Calculations on Cs2LiMoBr6 (No. 225) with r²SCAN+U+rVV10 yield a valence-band separation E_v1 − E_v2 within the VBM spin channel of 0.13 eV.

With r2SCAN, we obtain for K2Np2O7 (No. 74) a valence-band separation E_v1 − E_v2 within the VBM spin channel of 0.00 eV and an absolute VBM↑–VBM↓ separation of 0.14 eV.

Calculations on LaGdZr2O7 (Imma) with r2SCAN yield a valence-band separation E_v1 − E_v2 within the VBM spin channel of 0.00 eV.

Calculations on KAgFeBr5 (No. 15) with r²SCAN+U+rVV10 yield a valence-band separation E_v1 − E_v2 within the VBM spin channel of 0.02 eV.

Calculations on Sr2AcNpN4 (No. 10) with r2SCAN yield a valence-band separation E_v1 − E_v2 within the VBM spin channel of 0.28 eV.

Calculations on MnAl2I6Br2 (C2/m) with r²SCAN+U+rVV10 yield a valence-band separation E_v1 − E_v2 within the VBM spin channel of 0.19 eV.

With r2SCAN, we obtain for Rb6PuO6 (No. 148) a valence-band separation E_v1 − E_v2 within the VBM spin channel of 0.82 eV and an absolute VBM↑–VBM↓ separation of 1.35 eV.

With r²SCAN+U, we obtain for β-KCeF4 a valence-band separation E_v1 − E_v2 within the VBM spin channel of 0.00 eV.

With r²SCAN+rVV10, we obtain for RbEu2Br5 (No. 140) a valence-band separation E_v1 − E_v2 within the VBM spin channel of 0.00 eV.

With r²SCAN+U, we obtain for CePO4 (P21/c) a valence-band separation E_v1 − E_v2 within the VBM spin channel of 0.00 eV and an absolute VBM↑–VBM↓ separation of 2.43 eV.

With r²SCAN+rVV10, we obtain for Tl2Y2UTe6 (No. 12) a valence-band separation E_v1 − E_v2 within the VBM spin channel of 0.05 eV.

With r²SCAN+U, we obtain for SrGeMoO5 (No. 15) a valence-band separation E_v1 − E_v2 within the VBM spin channel of 0.00 eV.

Calculations on MnSn4Te5 (No. 79) with r²SCAN+rVV10 yield a valence-band separation E_v1 − E_v2 within the VBM spin channel of 0.24 eV.

Calculations on CaMg6NiO8 (No. 123) with r²SCAN+U yield a valence-band separation E_v1 − E_v2 within the VBM spin channel of 0.12 eV.

Calculations on LiSc3Pu3S8 (No. 166) with r2SCAN yield a valence-band separation E_v1 − E_v2 within the VBM spin channel of 0.00 eV.

With r²SCAN+U, we obtain for BiMnO4 (No. 88) a valence-band separation E_v1 − E_v2 within the VBM spin channel of 0.21 eV.